DFT results

compound	symmetry	theory	Bader volume averaged over C sites [Å^3]	Bader volume averaged over H sites [Å^3]	Bader volume averaged over O sites [Å^3]	Bader volume averaged over N sites [Å^3]	Bader volume averaged over S sites [Å^3]
C11H13NO3S	P-1	r2SCAN+rVV10	9.1	6.2	14.7	13.6	31.7